Computed values

Calculations on AuBSe2 in Pna21, orthorhombic with HSE06 yield a static dielectric constant of 10.

With r2SCAN + spin-orbit coupling, we obtain for p-type carriers in Na3TlO2 in Pnma, orthorhombic a highest power factor over relaxation time (300 K) of 11 ×10¹⁰ W/(m K² s), a highest power factor over relaxation time (600 K) of 19 ×10¹⁰ W/(m K² s) and a highest power factor over relaxation time (900 K) of 24 ×10¹⁰ W/(m K² s).

Calculations on EuGdCuO4 in I4mm with r2SCAN+U yield a calculated least direct gap of 0.78 eV.

With r2SCAN+U, we obtain for Na2MnGa2O6 in C2/m a field gradient Vzz (Na) of -1.25 ×10²¹ V/m², a field gradient's asymmetry (Na) of 0.05, a quadrupole coupling size (Na) of 3.13 MHz, a highest NQR line (Na) of 1.57 MHz, a field gradient Vzz (Mn) of 1.33 ×10²¹ V/m² and a field gradient's asymmetry (Mn) of 0.95.

With r2SCAN, we obtain for In3Ga3P5As in P3m1 an electron effective mass of 0.08 electron masses.

With r2SCAN and r2SCAN+rVV10, we obtain for FeTa2S6 in Cm a largest Pockels coefficient of 1.82 pm/V, a largest n3r of 100 pm/V and a largest n3r over the permittivity along the field of 5.96 pm/V.

Calculations on LaMoN3 in P4mm with r2SCAN yield a formation energy of -1.1 eV per atom.

With RPA@PBEsol, we obtain for Ni5Al2 in R-3m (remark: doubtful: it includes the strain energy of another functional's geometry) a formation energy of -0.3 eV per atom.

Calculations on Cs2LiLa(BO3)2 in Pbcm, orthorhombic (T/K = 300) with r2SCAN yield a lattice thermal conductivity (a) of 0.71 W/(m K), a lattice thermal conductivity (b) of 0.90 W/(m K) and a lattice thermal conductivity (c) of 1.2 W/(m K).

With r2SCAN+rVV10, we obtain for rutile-type iridium oxide (110)/rhombohedral Bi2Te2Se(0001) a shortest distance across of 2.19 Å.

With HSE06, we obtain for an Ag4MnSb2S6(001) slab in P21/c, monoclinic (S termination above Sb, from the bulk band edges) a surface electron affinity of 4.1 eV.

Calculations on Sr4ZnCdBi4 in Cm (+3.6% biaxial strain in the (001) plane) with HSE06 yield a calculated band gap of 0.3 eV.

Calculations on Hf2Ir2BiSb in Pm with r2SCAN yield a calculated least direct gap with spin-orbit coupling of 0.36 eV.

With r2SCAN+D3(BJ), we obtain for a 2D sheet of LaPtI in P-3m1, trigonal (2 monolayers) a cleavage energy of 0.2 J/m².

With HSE06 + spin-orbit coupling, we obtain for p-type carriers in Li4NH in I41/a, tetragonal a Seebeck coefficient at 600 K (doping 1e+18 per cm³) of 816 μV/K, a Seebeck coefficient at 600 K (doping 1e+19 per cm³) of 618 μV/K, a Seebeck coefficient at 600 K (doping 1e+20 per cm³) of 419 μV/K and a Seebeck coefficient at 600 K (doping 1e+21 per cm³) of 223 μV/K.

Calculations on P63/mmc Cr2AlC(0001) on Im-3 IrAs3(110) with r2SCAN+rVV10 yield a shortest distance across of 2.33 Å and an interface dipole of -0.16 eV.